When MgGeTiSnO6 (R3, rhombohedral) is calculated with MACE-MPA-0 (machine-learned potential), the cell volume (hexagonal axes, Z = 3) is 363.3 Å³.

We ran r2SCAN meta-GGA on Fe3Zn4 (P63/m) and found that its cell volume (14 atoms) is 179.1 Å³.

We ran PBE+D3 on ZnSO4·7H2O (P212121, orthorhombic) and found that its cell volume is 953.6 Å³, its number of formula units Z is 4 and its volume per atom is 8.830 Å³.

When BiSbTe3 (Cm, monoclinic) is calculated with rVV10, the cell volume (Z = 4) is 712.6 Å³ and the volume per atom is 35.63 Å³.

When TaTi2Li5Si3O15 (Cmme, orthorhombic) is calculated with r2SCAN meta-GGA, the cell volume (Z = 4) is 1092 Å³.

When AlCrO3 (aluminum chromium oxide) (R3c, rhombohedral) is calculated with r2SCAN+U, the cell volume (hexagonal axes) is 274.2 Å³, the number of formula units Z is 6 and the volume per atom is 9.140 Å³.

When LiU3O8 (lithium uranium oxide) (Amm2, orthorhombic) is calculated with r2SCAN meta-GGA, the cell volume is 343.2 Å³ and the number of formula units Z is 2.

We ran N12-SX on RbSiH2 (C2, monoclinic) and found that its cell volume (16 atoms) is 382.9 Å³.

When Hf2Pt3 (I4/mmm) is calculated with PET-OMAD-S (machine-learned potential), the cell volume (10 atoms) is 172.5 Å³ and the volume per atom is 17.25 Å³.

We ran MACE-MPA-0 (machine-learned potential) on W2MoO9 (tungsten molybdenum oxide) (P-3m1, trigonal) and found that its cell volume (Z = 1) is 172.2 Å³ and its volume per atom is 14.35 Å³.

When NiPdTi2 intermetallic (Pm, monoclinic) is calculated with EAM (force field) (remark: doubtful), the cell volume is 62.44 Å³ and the number of atoms in the cell is 4.

We ran DFT (PBE) on SrYTe2 (strontium yttrium telluride) (R-3m, rhombohedral) and found that its cell volume (hexagonal axes, Z = 3) is 394.6 Å³.

We ran r2SCAN meta-GGA on Ta4CrFe3 intermetallic (P4/mmm, tetragonal) and found that its cell volume (8 atoms) is 115.4 Å³ and its volume per atom is 14.42 Å³.

When MoB-type WB is calculated with r2SCAN+rVV10, the cell volume (16 atoms) is 165.3 Å³ and the volume per atom is 10.33 Å³.

When MgHg3Te4 (magnesium mercury telluride) (P-43m, cubic) is calculated with DFT-LDA, the cell volume is 266.7 Å³ and the number of formula units Z is 1.

We ran rVV10 on ZrSe2Br2 (C2/m, monoclinic) and found that its cell volume is 558.4 Å³ and its number of formula units Z is 4.

We ran SevenNet-l3i5+D3(BJ) (machine-learned potential) on Sr2LaRuO6 (strontium lanthanum ruthenium oxide) (P-1, triclinic) (remark: not the ground state) and found that its cell volume is 148.2 Å³ and its number of formula units Z is 1.

We ran r2SCAN meta-GGA on V3Mn3BeGe2 (vanadium manganese beryllium germanide) (P-62m, hexagonal) and found that its cell volume is 120.5 Å³ and its number of formula units Z is 1.

We ran DFT (PBEsol) on zircon-type VGdO4 and found that its cell volume is 325.7 Å³, its number of atoms in the cell is 24 and its volume per atom is 13.57 Å³.

We ran DFT (PBEsol) on CeOs2Si2 (cerium osmium silicide) (I4/mmm, tetragonal) and found that its cell volume is 167.3 Å³ and its number of formula units Z is 2.

We ran HSE06 hybrid DFT on La2SiP (Cmcm, orthorhombic) and found that its cell volume (16 atoms) is 432.6 Å³.

When Ir3Te4 (iridium telluride) (C2/m, monoclinic) is calculated with r2SCAN+rVV10, the cell volume is 310.0 Å³, the number of formula units Z is 2 and the volume per atom is 22.14 Å³.

When HoNdB2N4 (R32, rhombohedral) is calculated with r2SCAN meta-GGA, the cell volume (hexagonal axes) is 835.9 Å³, the number of atoms in the cell is 72 and the volume per atom is 11.61 Å³.

When Ba4Te3 (barium telluride) (R-3m, rhombohedral) is calculated with r2SCAN+rVV10, the cell volume (hexagonal axes, Z = 3) is 1018 Å³.

When full-Heusler PbPd2Y is calculated with r2SCAN+rVV10, the cell volume (16 atoms) is 315.4 Å³.

We ran HSE06 hybrid DFT on Co3Pt6Cu2Ni intermetallic (C2/m, monoclinic) and found that its cell volume is 334.5 Å³, its number of formula units Z is 2 and its volume per atom is 13.94 Å³.

We ran r2SCAN meta-GGA on CsBiSTe (R3m) and found that its cell volume (hexagonal axes) is 429.4 Å³, its number of atoms in the cell is 12 and its volume per atom is 35.78 Å³.

When Li2BiCo3O8 (lithium bismuth cobalt oxide) (R-3m, rhombohedral) is calculated with r2SCAN+U, the cell volume (hexagonal axes, 42 atoms) is 425.5 Å³.

We ran r2SCAN meta-GGA on BaSrGe4 (barium strontium germanide) (P2/m, monoclinic) and found that its cell volume (6 atoms) is 159.9 Å³ and its volume per atom is 26.65 Å³.

We ran SOGGA on Ca4TeO3 (Pm-3m, cubic) and found that its cell volume (8 atoms) is 153.2 Å³.

When Hf6CrSn2 (P-62m) is calculated with OFR2, the cell volume (Z = 1) is 184.0 Å³.

We ran r2SCAN meta-GGA on Co4PtNi (P-6m2) and found that its cell volume (6 atoms) is 70.34 Å³.